Simulation summary

With r2SCAN, we obtain for ZnCa2AsP (Cmc2_1) a r2SCAN gap without the coupling of 1.20 eV. With r2SCAN, we obtain for LaRh2Ga5 (Immm) an electrons per atom (filled shells, La 5d) of 2.0, a band centre from the Fermi level (filled shells, La 5d) of -2.45 eV, an electrons per atom (filled shells, La 4f) of 0.2, a band centre from the Fermi level (filled shells, La 4f) of -1.47 eV, an electrons per atom (filled shells, Rh 4d) of 8.4 and a band centre from the Fermi level (filled shells, Rh 4d) of -2.84 eV. Calculations on a self-trapped hole in cubic SnMg2 with r2SCAN (remark: no self-trapped carrier was found) yield a trapping energy of 0.00 eV. Calculations on Ga2Se2Te (I41md) (-1% uniaxial strain along [001]) with AM05 yield an energy relative to the unstrained cell of 0.402 meV/atom and a uniaxial stress, positive in tension of -0.355 GPa. Calculations on AlZn8Ag4 (Pmm2) with r2SCAN yield a formation energy of 0.01 eV per atom. Calculations on In4PtRhBa2 (Amm2) with r2SCAN yield a states at Fermi level with spin-orbit coupling of 0.45 per eV per atom. Calculations on MnNiSn (F-43m) with HSE06 yield a net magnetic moment of 1.31 μB per atom. Calculations on amorphous Si21As13Se66 with r2SCAN with HSE06's shift (remark: a learned potential made the glass) yield a refractive index at 1550 nm of 2.293. Calculations on Sr2Au6ZnAl (C2/m) with r2SCAN yield a quadrupole coupling size (Zn) of 17.8 MHz, a highest NQR line (Zn) of 5.34 MHz, a field gradient Vzz (Al) of -2.08 ×10²¹ V/m², a field gradient's asymmetry (Al) of 0.26, a quadrupole coupling size (Al) of 7.37 MHz and a highest NQR line (Al) of 2.18 MHz. Calculations on cubic perovskite ZrPbO3 with r2SCAN (remark: has imaginary modes) yield a most imaginary phonon frequency of -181 cm-1, a highest phonon frequency of 841 cm-1 and a highest longitudinal phonon frequency at gamma of 690 cm-1. With r2SCAN, we obtain for B5AlP5As (P3m1) (+3% uniaxial strain along [11-20]) a volume of 13.6 Å³ per atom. With PET-OMat-S (machine-learned potential), we obtain for WMoLa2N6 (R3) a formation energy of -1.04 eV per atom. Calculations on Zr at the Tm position in double perovskite NbTmBa2O6 (in the growth that favours it most) with r2SCAN with HSE06 band edges (remark: further charges may be stable) yield a formation energy with Fermi level in mid gap of -1.79 eV. Calculations on CuLaSeS (P2_1/c) with r2SCAN yield an elastic constant (C46) of -2.7 GPa. Calculations on GaIn2Sc2N5 (Immm) with SevenNet-l3i5 (machine-learned potential) yield a volume of 11.9 Å³ per atom. With r2SCAN and HSE06, we obtain for IrZnCa2O6 (C2/m) a static dielectric constant of 27.4.